DFT results

At the DFT-HSE06 level, Cu2Se3 [Immm] shows a unit cell volume of 193.9 Å³ and a number of atoms in the cell of 10.